We ran r²SCAN shifted to the HSE06 gap on monoclinic CoRbSe3V (P21/m, monoclinic) and found that its refractive index (589 nm, 5° from c) is 3.88, its index of refraction for b-polarized light (589 nm) is 2.72 and its refractive index (589 nm, nearly ⊥ bc plane) is 2.52.
When In3ZrF7 (P1) is calculated with r²SCAN+rVV10 shifted to the HSE06 gap, the photon energy at which the direct absorption coefficient reaches 1 μm⁻¹ is 3.26 eV, the computed absorption onset relative to the band gap is 0.53 eV, the photon energy at which the direct absorption coefficient reaches 10 μm⁻¹ is 3.39 eV, the direct contribution to the absorption coefficient at 589 nm is 0.00 per μm and the ideal solar conversion efficiency of a 0.5 micron thick PV cell without phonon-assisted absorption is 2.0 %.
We ran CCSD(T) embedded in RPA+ on P migration by the interstitial mechanism in Ge (diamond-cubic, charge +1) (remark: The program warned of gap_may_close) and found that its E_mig for diffusion in three dimensions is 0.35 eV.
We ran r²SCAN on hexagonal Pd3V (P63/mmc, hexagonal) and found that its N(E) within ~0.2 eV of EF is 0.708 states/eV per atom and its maximum local spin moment is 1.784 μB.
We ran r²SCAN on La2Mg3Ni2Zn (Cm) and found that its imaginary part of the interband dielectric function at 3 eV is 11 and its imaginary part of the interband dielectric function at 5 eV is 4.5.
We ran r²SCAN on Mo on Si(001) and found that its interface energy per unit area is 0.95 J m⁻².
When tetragonal SbTiV2 (P42/mmc, tetragonal) is calculated with r²SCAN, the largest spin magnetic moment in an atom-centered sphere is 1.34 μB and the energy difference E_non-AM − EAM between the most stable non-altermagnetic and altermagnetic orders is -51 meV per magnetic atom.
When triclinic CuMgO7P2 (P-1, triclinic) is calculated with r²SCAN, the elastic stiffness constant C11 is 187 GPa, the elastic stiffness constant C12 is 95.0 GPa, the elastic stiffness constant C13 is 94.5 GPa, the elastic stiffness constant C22 is 289 GPa, the elastic stiffness constant C23 is 67.1 GPa and the elastic stiffness constant C33 is 170 GPa.